Simulation summary

formula  space group  theory  spin magnetization [T]
orthorhombic CrCo2Ni6  Fmmm  r2SCAN+SOC  0.46
CaCo4Zn8  I4/mmm  r2SCAN+SOC  0.34
tetragonal MnCoNi2  I4/mmm  r2SCAN+SOC  1.75
orthorhombic RbFeZrS3  Cmcm  r2SCAN+SOC  0.25
tetragonal Nb2WCo9  P4/mmm  r2SCAN+SOC  0.37
V2Co3Rh3  Pmmm  r2SCAN+SOC  0.40
tetragonal Ni2IrGe  P4/mmm  r2SCAN+SOC  0.20
monoclinic MnTaS4  C2/m  r2SCAN+SOC  0.38